DFT results

compound	space group	functional	result
CdFeS2	I-42d	DFT-r2SCAN	unit cell volume 354.4 Å³; number of atoms in the cell 16
Mn3Rb2F6	R-3m	r²SCAN+U	unit cell volume (hexagonal axes, 33 atoms) 972.8 Å³
NbWHfC3	P3m1	DFT-PBEsol	unit cell volume (6 atoms) 66.44 Å³
SnLa4	Imma	DFT-r2SCAN	unit cell volume (20 atoms) 647.4 Å³
Cd5Zn5S2Te8	Cm	MACE-MPA-0 (machine-learned potential)	unit cell volume 1246 Å³; number of formula units Z 2; volume per atom 31.15 Å³
SnY4PTe2	Imma	DFT-PBEsol	unit cell volume (32 atoms) 862.0 Å³
Sc2BAlN4	P3m1	SCAN+rVV10	unit cell volume (Z = 1) 90.35 Å³
TiBiBO5	P21/c	DFT-r2SCAN	unit cell volume 361.6 Å³; number of atoms in the cell 32
PdLa	P63/mmc	DFT-PBEsol	unit cell volume (4 atoms) 103.2 Å³
TiSnSrBaO6	Pmmm	MACE-MPA-0 (machine-learned potential)	unit cell volume 134.2 Å³; number of formula units Z 1
Ag2Cu	I4/mmm	TM	unit cell volume (6 atoms) 89.92 Å³
ZnCd3Te2Se2	Amm2	DFT-PBEsol	unit cell volume 473.1 Å³; number of formula units Z 2